Computed values

compound & space group & functional & result \\
\hline
Y2NbVO8 & I-4m2 & r²SCAN & maximum zone-centre phonon frequency ω$_{max}$ of the modelled cell 914.6 cm-1; formation energy referenced to the I41/amd phases of YVO$_4$ and YNbO$_4$ 0.758 meV per atom \\
Ga2AlAsSeS2 & Cm & PET-OMAD-S (machine-learned potential) & maximum zone-centre phonon frequency ω$_{max}$ of the modelled cell 423.3 cm-1; formation energy referenced to the Cm phases of Ga$_2$AlAsSe$_3$ and Ga$_2$AlAsS$_3$ 9.322 meV per atom \\